{"formula": "TiTaNb6", "sg": "Amm2", "xc": "vdW-DF", "density of states within about 0.2 eV of the Fermi level [states/eV per atom]": 1.553}
{"formula": "orthorhombic TiAlMo₅", "sg": "Fmm2, #42", "xc": "r²SCAN+rVV10", "density of states within about 0.2 eV of the Fermi level [states/eV per atom]": 0.667}
{"formula": "triclinic FeN₄ (iron tetranitride)", "sg": "P1̄, #2", "case": "(001) biaxial strain, ε = -3%", "xc": "DFT-LDA", "density of states within about 0.2 eV of the Fermi level [states/eV per atom]": 0.347, "spin polarisation near the Fermi level [%]": -38.50, "largest spin moment on one atom [μB]": 0.157}
{"formula": "PtPd₈Sn₂", "case": "(001)-oriented slab, approximately 12 Å thick, indexed in the ordered unit cell, with Cu on the outermost Pd sites", "xc": "DFT (PBEsol)", "remark": "doubtful", "density of states within about 0.2 eV of the Fermi level [states/eV per atom]": 0.618}